DFT results

Ge2 Ti1 Zr1 [Pmn2_1] by r2SCAN+rVV10 -> cell volume per atom 17.2 Å³ per atom
Ga1 H1 K1 P1 [P3m1], 300 K by DFT (r2SCAN) -> κ_lat 4.7 W/mK, isotopically pure lattice thermal conductivity 4.8 W/mK, lattice thermal conductivity of a polycrystal with 100 nm grains 3.7 W/mK, thermal diffusivity of the lattice 3.0 mm²/s, volumetric heat capacity at constant volume 1.57 MJ/(m³ K), heat-capacity-weighted anharmonic phonon linewidth as a percentage of frequency 2.0
Pb2HfO6 [P42/mnm] by DFT (r2SCAN) -> number of electrons in occupied 6s states per Pb atom 0.9, band center ε_6s − E_VBM of occupied Pb states -6.95 eV, number of electrons in occupied 6p states per Pb atom 0.8, band center ε_6p − E_VBM of occupied Pb states -3.42 eV, number of electrons in occupied 5d states per Hf atom 1.6, band center ε_5d − E_VBM of occupied Hf states -2.92 eV
Co4 Ni1 Ta1 [F-43m] by EAM (force field) -> bulk modulus B0 178 GPa
Al1 As1 In1 P1 [Pmm2], biaxial ε∥ = +2%, (001) plane by DFT (r2SCAN) -> unit cell dimension a 4.152 Å, unit-cell parameter b 4.180 Å, cell length c 5.668 Å, calculated density 4.181 g cm⁻³, average nearest-neighbor distance 2.472 Å, min. P–1NN distance 2.421 Å
O8 Sn3 Zn2 [P6_3mc] by DFT (r2SCAN) -> mean onsite force constant of the zinc atoms 131 N/m, mean onsite force constant of the tin atoms 431 N/m, mean onsite force constant of the oxygen atoms 215 N/m
S1 Sb5 Sc6 [C2/m] by isotropic Eliashberg theory in r2SCAN -> isotropic Eliashberg Tc 0.0 K
Sc2MnZnC [P4/mmm] by DFT (r2SCAN) -> Bader volume averaged over Sc sites 11.3 Å^3, Bader volume averaged over Mn sites 16.0 Å^3, Bader volume averaged over Zn sites 26.5 Å^3, Bader volume averaged over C sites 14.5 Å^3
kappa-Fe3AlC by DFT-PBEsol -> bulk modulus B0 241 GPa
Pd1 Pt3 [I4/mmm] by r2SCAN+SOC -> spin magnetization μ₀M 0.26 T
GdMgCuAs2 [P3m1] by r2SCAN shifted to the HSE06 gap -> computed absorption onset energy minus bandgap 0.78 eV, photon energy at which the direct absorption coefficient reaches 10 μm⁻¹ 1.87 eV, absorption coefficient at 589 nm from direct transitions 35 per μm, η_max of an ideal 0.5 μm thick solar cell (direct transitions only) 15.7 %
Hg1 In2 Se2 [R-3m] by vdW-DF3-opt2 -> formation energy per atom -0.35 eV per atom
Ag2 Mn1 Se4 Sn1 [Pmn2_1] by r2SCAN+rVV10 -> computed E_gap 0.54 eV
brownmillerite Ca2MnFeO5 by r2SCAN+U -> 1D u_rms(Ca) at 0 K 0.049 Å, 1D u_rms(Mn) at 0 K 0.038 Å, 1D u_rms(Fe) at 0 K 0.040 Å, 1D u_rms(O) at 0 K 0.059 Å
Hg2 In1 K1 S4 [I222] by r2SCAN+rVV10 -> valence-band separation Ev1 − Ev2 0.10 eV
CsVOBrCl3 [P1], -1% biaxial strain in the (100) plane by DFT-PBEsol -> cell volume per atom 27.8 Å³ per atom
Sc3MnIn3Ge2 [P-62m] by DFT (r2SCAN) -> ħω_p 1.77 eV, Fermi-surface rms average of vF 2.34 ×10⁵ m/s, bulk resistivity × electron mean free path 40.4 ×10⁻¹⁶ Ω m², ħω_p,min 1.66 eV, maximum Drude plasma frequency 1.96 eV, figure of merit ρλ along the optimal transport axis 30.7 ×10⁻¹⁶ Ω m²
N2 Sr1 Zr1 [R-3m] by r2SCAN+SOC (remark: The undoped crystal's own electrons and holes change the coefficient by 10 μV/K or more up to 10¹⁸ per cm³ at 600 K and up to 10¹⁹ at 900 K, and the second set's often at heavier doping and lower temperature too. Those values, of which some even have their sign reversed, hang on the gap, and on giving electrons and holes the same relaxation time. r2SCAN usually makes a gap too narrow. HSE06 gives these bands a gap of 1.15 eV) -> ni(300 K) 1.1e+14 cm⁻³, ni(600 K) 1.4e+17 cm⁻³, ni(900 K) 2.2e+18 cm⁻³
ScRu2In [P4/mmm] by DFT (r2SCAN) -> Bader volume averaged over Sc sites 9.8 Å^3, Bader volume averaged over Ru sites 19.8 Å^3, Bader volume averaged over In sites 16.0 Å^3
Ni2 Sc3 Y2 [C2/m] by DFT (r2SCAN) -> DOS at the Fermi level 1.05 per eV per atom
O1 Sc3 Y1 [Pm-3m], at 0.5 GPa by HSE12s -> computed E_gap 0.00 eV
Ca1 O8 P2 Zr1 [Pnma] by DFT (r2SCAN) -> energy above the ground-state hull 0.0 meV per atom, cohesive energy (E_coh) 6.18 eV per atom, calculated density 3.48 g cm⁻³
Ca3 Na1 O6 Pt1 [R-3c] by DFT (r2SCAN) -> mean atoms-in-molecules (AIM) charge on Na 0.85 e, mean atoms-in-molecules (AIM) charge on Ca 1.59 e, mean atoms-in-molecules (AIM) charge on Pt 1.66 e, mean atoms-in-molecules (AIM) charge on O -1.21 e
Cu1 La2 P4 Rh3 [P-4m2] by DFT (r2SCAN) -> ε″ (interband, 3 eV) 12, ε″ (interband, 5 eV) 9.1
In1 Sn3 [P-6m2], 119Sn Mössbauer effect by DFT (r2SCAN) -> average isomer shift relative to CaSnO3 or SnO2 2.90 mm/s
Bi1 Br1 Hg3 Se4 [P6_3mc] by r2SCAN+rVV10 -> magnetic moment 0.00 μB/atom
Ag4 Pd1 Zn15 [P4/mmm] by DFT (r2SCAN) -> number of electrons in occupied 4d states per Pd atom 9.6, normalized first moment of the occupied Pd 4d projected density of states about EF -3.64 eV, number of electrons in occupied 4d states per Ag atom 9.8, normalized first moment of the occupied Ag 4d projected density of states about EF -5.86 eV, number of electrons in occupied 3d states per Zn atom 10, normalized first moment of the occupied Zn 3d projected density of states about EF -8.02 eV
LiCl·H2O [Cmcm], Cl(O) defect, at the allowed chemical potentials that minimize its formation energy by r2SCAN with HSE06 band edges -> E_f(q = +1, EF = E_VBM) -0.31 eV, E_f(q = -1, EF = E_VBM) 6.38 eV
In1 Pt2 Sb1 Ti2 [I-42d] by r2SCAN+SOC (remark: The undoped crystal's own electrons and holes change the coefficient by 10 μV/K or more up to 10¹⁸ per cm³ at 600 K and up to 10¹⁹ at 900 K, and the second set's often at heavier doping and lower temperature too. Those values hang on the gap, and on giving electrons and holes the same relaxation time) -> a-axis electrical conductivity per relaxation time σ/τ of the undoped material at 600 K 0.0038 ×10¹⁸ per Ω m s, a-axis electrical conductivity per relaxation time σ/τ of the undoped material at 900 K 0.097 ×10¹⁸ per Ω m s, σc/τ (undoped, 600 K) 0.0027 ×10¹⁸ per Ω m s, σc/τ (undoped, 900 K) 0.070 ×10¹⁸ per Ω m s
Mg1 N2 Sr2 [Ibam] by DFT (r2SCAN) -> Bader volume averaged over Sr sites 18.3 Å^3, Bader volume averaged over Mg sites 5.3 Å^3, Bader volume averaged over N sites 21.7 Å^3
Au4 Se3 Tl2 [Pmmn] by DFT (r2SCAN) -> computed E_gap 1.28 eV
Fr2NaYbCl6 [Fm-3m] by hybrid DFT (HSE06) -> computed minimum vertical gap between the valence and conduction bands 3.67 eV